compound, symmetry, theory, result
Bi₂AlSe₄Br, No. 12, r2SCAN+rVV10, conventional cell volume 417.0 Å³; number of formula units Z 2
ScCoAl, No. 62, GGA-PBEsol, conventional cell volume (12 atoms) 182.3 Å³
ordered Hf₀.₅Ti₀.₅S₂, No. 10, PBE+D3(BJ), conventional cell volume (6 atoms) 118.8 Å³
K₂Li₂NpSe₄, No. 12, r2SCAN+rVV10, conventional cell volume 463.5 Å³; number of formula units Z 2
CaTa₂O₆, No. 136, r2SCAN meta-GGA, conventional cell volume (18 atoms) 226.3 Å³
ZrFe₃, No. 166, r2SCAN meta-GGA, conventional cell volume (hexagonal axes) 511.6 Å³; number of atoms in the cell 36
Nb₂VMo, No. 216, PET-OMat-S (machine-learned potential), conventional cell volume (16 atoms) 262.4 Å³
Al2SiTe, I-42d, SevenNet-0 (machine-learned potential), conventional cell volume 438.7 Å³; number of atoms in the cell 16
Yb₃Al₂O₅F₂, No. 139, r2SCAN meta-GGA, conventional cell volume 272.4 Å³; number of atoms in the cell 24
α-PbSnF₄, -, r2SCAN+rVV10, conventional cell volume 187.4 Å³; number of formula units Z 2; volume per atom 15.62 Å³
RaSnWO₆, No. 62, r2SCAN meta-GGA, conventional cell volume 510.8 Å³; number of atoms in the cell 36; volume per atom 14.19 Å³
SrHgBi, No. 194, PET-OMAD-S (machine-learned potential), conventional cell volume (6 atoms) 187.8 Å³; volume per atom 31.29 Å³